Calculated properties

orthorhombic Mn₂IrCo₂PdAl₂ [Imma, no. 74]
functional: PBEsol+DMFT
largest lasting moment of a d shell in the paramagnet: 3.606 μB
largest instantaneous moment of a d shell: 3.756 μB

cubic Ba₂AgAs [Fm3̄m, no. 225]
functional: r²SCAN+rVV10
mean phonon frequency (Ba): 73 cm-1
mean phonon frequency (Ag): 61 cm-1
mean phonon frequency (As): 101 cm-1

trigonal LaAg₂InO₄ [P3̄m1, no. 164]
functional: r²SCAN+D3(BJ)-ATM
lowest optical phonon at the zone centre (negative if imaginary): 21.76 cm⁻¹
mean electronic relative permittivity: 4.899
long-wavelength refractive index (mean over directions): 2.213

monoclinic Sm₄Lu₂O₉ [C2/m, no. 12]
functional: r²SCANh
density: 8.50 g/cm³
energy above competing phases: 14 meV/atom

orthorhombic HfNbTa₂Ge₂ [Cmcm, no. 63], at 10 GPa
functional: BEEF-vdW
volume: 17.1 Å³/atom

hexagonal RhCo₆Pt [P6̄m2, no. 187]
functional: HSE
density of states within about 0.2 eV of the Fermi level: 0.286 states/eV per atom
spin polarisation near the Fermi level: -26.06 %
largest spin moment on one atom: 2.248 μB

rhombohedral CuSbS₃ [R3̄, no. 148], at 600 K
functional: r²SCAN+rVV10
frequency below which heat is carried in 100 nm grains (50%): 56 cm-1
frequency below which heat is carried in 100 nm grains (90%): 123 cm-1

Si→B substitution at the TiN(111)/Si(111) junction interface, 1.95×10¹⁴ per cm²
functional: HSE
remark: a lone dopant may differ; an idealized interface; the same calculation in r2SCAN failed its lab check
shift of the electron barrier (doped less clean): 0.26 eV

Mg5Ag2Ga [Pbam]
functional: r²SCAN
field gradient Vzz (Ag): 1.59 ×10²¹ V/m²
field gradient's asymmetry (Ag): 0.27
field gradient Vzz (Ga): 5.61 ×10²¹ V/m²
field gradient's asymmetry (Ga): 0.16
quadrupole coupling size (Ga): 23.2 MHz
highest NQR line (Ga): 11.6 MHz

trigonal CuZnP [P3m1, no. 156]
functional: r²SCAN
states at the Fermi level: 0.17 per eV per atom

monoclinic LiCa₃Ni [P2₁/m, no. 11]
functional: r²SCAN with the coupling to phonons
Sommerfeld coefficient γ in r2SCAN, with any correction for spin-orbit coupling: 9.66 mJ/(mol K²)

monoclinic Sn₄TeS₃ [Pm, no. 6]
functional: r²SCAN
calculated band gap: 0.70 eV

Bi2CdCoO6 [P1]
functional: HSE
sizes of the largest moments within atomic spheres (Co): 2.63 μB

TiPt3Al2 [Pmmm]
functional: r²SCAN
remark: metallic, and in good metals electrons carry most of the heat
bulk over shear modulus: 2.53
longitudinal sound speed: 4.93 km/s
transverse sound speed: 2.51 km/s
mean sound speed: 2.81 km/s
Debye temperature: 341 K
minimum lattice thermal conductivity: 0.92 W/(m K)

Hf2ON2 [P1]
functional: r²SCAN shifted to the HSE06 gap
refractive index at long wavelengths: 2.48
electronic permittivity: 6.14
refractive index at 589 nm: 2.58
birefringence at long wavelengths: 0.032
birefringence at 589 nm: 0.037
Abbe number: 20

triclinic Cu₂Mg(PO₄)₂ [P1, no. 1]
functional: r²SCAN+U
largest spin moment within a sphere: 0.76 μB

CaPtSb [Pnma]
functional: r²SCAN
quadrupole coupling size (Sb): 138 MHz
highest NQR line (Sb): 41.4 MHz

skutterudite RhAs₃, n-type conduction
functional: r²SCAN with spin–orbit coupling
remark: The undoped crystal's own electrons and holes change the coefficient by 10 μV/K or more up to 10²⁰ per cm³ at 300 K, up to 10²⁰ at 600 K and up to 10²⁰ at 900 K, and the second set's often at heavier doping and lower temperature too. Those values, of which some even have their sign reversed, hang on the gap, and on giving electrons and holes the same relaxation time. r2SCAN can close a real gap. HSE06 gives these bands a gap of 0.04 eV
Seebeck coefficient at 900 K (doping 1e+18 per cm³): 30 μV/K
Seebeck coefficient at 900 K (doping 1e+19 per cm³): 18 μV/K
Seebeck coefficient at 900 K (doping 1e+20 per cm³): -104 μV/K
Seebeck coefficient at 900 K (doping 1e+21 per cm³): -163 μV/K

trigonal Hf₆C [P3̄1m, no. 162]
functional: r²SCAN
electrons per atom (filled shells, Hf 5d): 2.9
band centre from the Fermi level (filled shells, Hf 5d): -1.60 eV
electrons per atom (filled shells, C 2p): 3.4
band centre from the Fermi level (filled shells, C 2p): -3.34 eV

TlTmSnBr6 [P312]
functional: r²SCAN+rVV10
electron density of states mass: 2.2 m_e
effective density of conduction states at 300 K: 8.3e+19 per cm³
distance to the next conduction band: 0.10 eV
hole mass: 2.7 m_e
hole density of states mass: 2.6 m_e
effective density of valence states at 300 K: 1e+20 per cm³

orthorhombic Cu₂SiS₃ [Imm2, no. 44]
functional: HSE06 with spin–orbit coupling
undoped conductivity over relaxation time (a, 600 K): 0.00050 ×10¹⁸ per Ω m s
undoped conductivity over relaxation time (a, 900 K): 0.034 ×10¹⁸ per Ω m s
undoped conductivity over relaxation time (b, 600 K): 5.8e-05 ×10¹⁸ per Ω m s
undoped conductivity over relaxation time (b, 900 K): 0.0033 ×10¹⁸ per Ω m s
undoped conductivity over relaxation time (c, 600 K): 6.1e-05 ×10¹⁸ per Ω m s
undoped conductivity over relaxation time (c, 900 K): 0.0041 ×10¹⁸ per Ω m s

cubic Re₇Os [Fm3̄m, no. 225]
functional: r²SCAN
formation energy: 0.05 eV/atom

monoclinic Ba₂SiTe₂S₂ [P2₁/m, no. 11]
functional: r²SCAN+rVV10
mean on site force constant (Ba): 61 N/m
mean on site force constant (Si): 249 N/m
mean on site force constant (Te): 82 N/m
mean on site force constant (S): 130 N/m

C2/m Sb₂AsS₂(201̄)/P4/nmm AgLaOS(001) interface
functional: r²SCAN+rVV10
shortest distance across: 2.57 Å
interface dipole: -0.01 eV

monoclinic FePd₆Au₂ [C2/m, no. 12]
functional: r²SCAN
elastic constant (C44): 75.1 GPa
elastic constant (C55): 45.6 GPa
elastic constant (C66): 79.5 GPa
elastic constant (C15): 21.3 GPa
elastic constant (C25): -2.3 GPa
elastic constant (C35): -30.4 GPa

Sc4Co2Rh [R-3m]
functional: r²SCAN
states at the Fermi level: 0.34 per eV per atom

MgAlCrO₄ spinel [Imma, no. 74], at 300 K
functional: r²SCAN+U
frequency below which heat is carried in 100 nm grains (50%): 150 cm-1
frequency below which heat is carried in 100 nm grains (90%): 375 cm-1

triclinic Bi₆Ti₃TeO₁₈ [P1, no. 1], Al dopant on a Ti site, site 1a at 0.19 0.05 0.42
functional: r²SCAN with HSE06 band edges
remark: further charges may be stable
transition level above valence band (+1/-1): 0.68 eV
transition level below conduction band (+1/-1): 3.06 eV

KV2O4(SeO3) [Pnma]
functional: r²SCAN+U
magnetic moment: 0.00 μB/atom

SrTiGeO5 [P21/c]
functional: r²SCAN with spin–orbit coupling
r2SCAN gap with the coupling: 3.37 eV

triclinic SeS [P1, no. 1], +3% biaxial strain in the (010) plane
functional: PBEsol+D3+SOC
calculated smallest direct gap: 1.569 eV

2H-WSe2 [P63/mmc]
functional: SevenNet-l3i5+D3(BJ) (machine-learned potential)
lowest optical phonon at the zone centre (negative if imaginary): 16.50 cm⁻¹